Computed values

With r2SCAN meta-GGA, we obtain for the Ba3Ir/a-ZrO2 interface (remark: a learned potential made the glass; this method failed a lab check: effective work function on HfO₂) an effective work function of 3.56 eV.

With r2SCAN meta-GGA, we obtain for the Cu3Hf/a-Al2O3 interface (remark: a learned potential made the glass; this method failed a lab check: effective work function on HfO₂) an effective work function of 4.039 eV.

With r2SCAN meta-GGA, we obtain for the largely disordered AlCa/a-HfO2 interface, with 7 interfacial O atoms per nm² (remark: a learned potential made the glass; this method failed its lab check) an effective work function of 3.322 eV.

Calculations on the IrNb/a-ZrO2 interface with r2SCAN meta-GGA (remark: a learned potential made the glass; this method failed a lab check: effective work function on HfO₂) yield an effective work function of 4.206 eV.